GeF4 in C2/c, +2% biaxial strain in the (010) plane | rVV10 | electron effective mass: 0.72 m_e
orthorhombic TlBa4SbO8 in Cmmm, No. 65 | r²SCAN | electron effective mass: 0.48 m_e
monoclinic Ca4PNBr2 in P2/m, No. 10 | r²SCAN | electron effective mass: 0.51 m_e
monoclinic Ba4Ga(CN2)N3 in P2_1/c, No. 14 | r²SCAN | electron effective mass: 1.70 m_e
trigonal magnesium silver chloride (MgAgCl3) in P-31m, No. 162 | r²SCAN | electron effective mass: 0.48 m_e
rhombohedral cesium actinium sulfide (CsAcS2) in R-3m, No. 166 | r2SCAN+rVV10 | electron effective mass: 0.54 m_e
cubic lanthanum lithium antimonide (La3Li3Sb4) in I-43d, No. 220 | r²SCAN | electron effective mass: 0.36 m_e
SbScO3 in R3m | HISS | electron effective mass: 0.57 m_e
LiIn2Te3I in Cm | rSCAN | electron effective mass: 0.25 m_e
tetragonal copper silver chromium oxide (CuAgCrO4) in I-4, No. 82 | vdW-DF-C09 | electron effective mass: 0.75 m_e
Y4OsBr4 in C2/c | r2SCAN+rVV10 | electron effective mass: 3.00 m_e
monoclinic C16H30N2O4 in C2, No. 5 | r2SCAN+rVV10 | electron effective mass: 1.50 m_e